## NpMnSe₄ (space group P2/m)
r2SCAN+rVV10 results
in-plane hole effective mass: 0.86 m_e
valence-band density-of-states effective mass: 1.6 m_e
hole effective density of states (Nv) at 300 K: 5.1e+19 per cm³
valence-band separation E_v1 − E_v2 within the VBM spin channel: 0.06 eV
energy offset to the valence-band maximum of the other spin channel: 0.25 eV